Computed values

r2SCAN+rVV10 gives trigonal NiTe2(0001)/orthorhombic BaZnOS(001) a shortest distance across of 3.38 Å and an interface dipole of 0.609 eV.
r2SCAN+rVV10 predicts that MoSi2-type TaNi2(112)/λ-LaBO3(101) has a shortest distance across of 2.00 Å and an interface dipole of 1.16 eV.
r2SCAN+rVV10 gives I4/mmm WSi2(110) on Fd-3m Si(111) a shortest distance across of 2.45 Å.
r2SCAN+rVV10 predicts that P4/mbm V3B2(201) on F-43m AlAs(110) has a shortest distance across of 2.19 Å and an interface dipole of 0.0862 eV.
r2SCAN+rVV10 gives monoclinic MoO2(10-1)/monoclinic HfSe3(001) a shortest distance across of 3.18 Å and an interface dipole of 0.67 eV.
r2SCAN+rVV10 gives face-centered cubic Ag(111)/trigonal SrMg2Bi2(0001) a shortest distance across of 2.74 Å and an interface dipole of 1.34 eV.
r2SCAN+rVV10 gives P42/mnm Ti2N(110) on I4/mmm Ba2ZrO4(110) a shortest distance across of 2.04 Å.
r2SCAN+rVV10 predicts that hexagonal ZrB2(10-11)/monoclinic NbAs2(001), fit 3 has a shortest distance across of 2.14 Å and a contact potential of 0.0527 eV.
r2SCAN+rVV10 predicts that hexagonal TaB2(10-12)/orthorhombic Sr3GeO(010) has a shortest distance across of 1.96 Å and an interface dipole of 2.14 eV.
r2SCAN+rVV10 gives cubic SrSe(100)/SiC(100) (F-43m) a shortest distance across of 2.01 Å.
r2SCAN+rVV10 gives WC-type MoP(10-10)/hexagonal WC(10-10) a shortest distance across of 1.83 Å.
r2SCAN+rVV10 gives tetragonal CoPt(001)/trigonal SnS2(0001) a shortest distance across of 2.15 Å and an interface dipole of -1.15 eV.